Compound; Space group; System; Method; Remark; Result
Lu₇Ni₂Te₂; Imm2; -; r2SCAN+rVV10; -; magnetic moment 0.00 μB/atom
defect chalcopyrite CdIn₂Te₄; -; -; r2SCAN+rVV10 and r2SCAN; -; "largest shear thickness coupling k2 1.3 %; largest clamped film e31f 0.18 C/m²; largest harvesting figure 0.31 GPa"
LaPt on amorphous Al2O3; -; -; r2SCAN with HSE06 band edges; "a learned potential made the glass; doubtful"; hole barrier 4.94 eV
CsH₂N; P2₁/m; -; PET-OMat-S (machine-learned potential); -; volume 19.0 Å³/atom
Bi₂Te₂Se/In2Se3-oct van der Waals heterostructure; -; -; r2SCAN+rVV10; -; "binding energy 13.9 meV/Å²; spacing 3.48 Å; interface dipole -0.216 eV"
La₂PdGe₃; Pmm2; -; r²SCAN; -; "plasma frequency 2.86 eV; rms Fermi velocity 4.82 ×10⁵ m/s; resistivity times mean free path 30.9 ×10⁻¹⁶ Ω m²; lowest plasma frequency 2.34 eV; highest plasma frequency 3.28 eV; resistivity times mean free path along best axis 26.3 ×10⁻¹⁶ Ω m²"
C₇H₁₂Cl₃NO₄S; P1̄; -; r2SCAN+rVV10; -; "mean Bader basin volume (C) 7.1 Å³; mean Bader basin volume (H) 5.1 Å³; mean Bader basin volume (O) 17.0 Å³; mean Bader basin volume (N) 13.5 Å³; mean Bader basin volume (S) 26.8 Å³; mean Bader basin volume (Cl) 28.7 Å³"
LiBeN; P2₁/c; interstitial H, in the growth environment that most promotes this defect; r2SCAN with HSE06 band edges; -; formation energy with Fermi level in mid gap 1.34 eV
Nb4Mo; I4/m; +1% biaxial strain in the (001) plane, other dimensions held; r²SCAN; -; lowest optical phonon at the zone centre (negative if imaginary) 157.9 cm⁻¹
Ni₃Rh₃Pt₂; Pmmm; -; r²SCAN; -; "magnetisation 0.65 T; spin polarisation at Fermi level -29 %"
TlPbTeI; R3m; -; r2SCAN shifted to the HSE06 gap + spin-orbit coupling; -; "calculated onset above band gap 0.18 eV; onset of direct absorption at 10 per μm 1.77 eV; direct absorption at 589 nm 20 per μm; efficiency of an ideal solar cell 0.5 μm thick by direct absorption 23.9 %"
ScTiGe₄; Amm2; -; r²SCAN; -; "mean Bader basin volume (Sc) 11.1 Å³; mean Bader basin volume (Ti) 10.9 Å³; mean Bader basin volume (Ge) 20.3 Å³"
Nb₂InB; R3̄m; -; r²SCAN; -; states at the Fermi level 0.23 per eV per atom
alpha-KNO3; Pnma; -; HSE; -; calculated band gap 5.00 eV
V₂CoRh; P4/mmm; -; r²SCAN; -; formation energy -0.22 eV/atom
CaCd₂Zn₂Te₅; R3m; +1.5% [0001] uniaxial strain; r²SCAN; -; volume 34.2 Å³/atom
InGa₄Sb₅; I4̄m2; -; r²SCAN; doubtful: the gap is so narrow that the bands may be inverted; hole mass (harmonic mean over directions) 0.041 m_e
Ce₂BiON; I4̄m2; -; HSE; -; sizes of the largest moments within atomic spheres (Ce) 0.57 μB
ZrGeTe₄; Cmc2₁; valence-band holes; r2SCAN + spin-orbit coupling; The undoped crystal's own electrons and holes change the coefficient by 10 μV/K or more up to 10¹⁹ per cm³ at 600 K and up to 10¹⁹ at 900 K, and the second set's often at heavier doping and lower temperature too. Those values, of which some even have their sign reversed, hang on the gap, and on giving electrons and holes the same relaxation time. r2SCAN usually makes a gap too narrow. HSE06 gives these bands a gap of 0.62 eV; "Seebeck coefficient at 900 K (doping 1e+18 per cm³) -7 μV/K; Seebeck coefficient at 900 K (doping 1e+19 per cm³) 150 μV/K; Seebeck coefficient at 900 K (doping 1e+20 per cm³) 225 μV/K; Seebeck coefficient at 900 K (doping 1e+21 per cm³) 91 μV/K"
Ni₃Au₂Bi; P6̄m2; -; HISS; -; lowest optical phonon at the zone centre (negative if imaginary) 29.75 cm⁻¹
Ta₅Mo₄Ni(101) surface; P4/mmm; 9.4 Å slab; HSE12s; doubtful: it includes the strain energy of another functional's geometry; surface energy 3.37 J/m2
RbZrS₂F; P2₁/m; -; r2SCAN+rVV10; -; "vibrational free energy (50 K) 36 meV/atom; vibrational free energy (100 K) 32 meV/atom; vibrational free energy (200 K) 13 meV/atom; vibrational free energy (298 K) -16 meV/atom; vibrational free energy (600 K) -147 meV/atom; vibrational free energy (1000 K) -379 meV/atom"
Ge0.938Pb0.062Se; Pnma; random alloy; r2SCAN+rVV10; -; "mixing energy 5.0 meV/atom; interaction parameter 0.171 eV per shared site; density 5.52 g/cm³; volume above Vegard's law 0.5 %"
alpha-quartz BeF₂; -; for T = 300 K; r²SCAN; -; frequency below which heat is carried (90%) 458 cm-1